Computed values

Task: estimate the r²SCAN result for KNaRe₂O₈ (potassium sodium rhenium oxide) (No. 12).
Answer: shortest Re–O bond length 1.73 Å, shortest Na–O bond length 2.44 Å and shortest K–O bond length 2.66 Å

Q: What does r2SCAN with spin–orbit coupling give for CsSBr₂ (No. 5)?
A: The SOC-induced valence-band spin splitting is 13 meV, the spin-splitting coefficient αVB is 0.22 eV Å, the energy separation of the spin-split conduction bands is 21 meV and the CB spin-splitting coefficient α is 0.13 eV Å.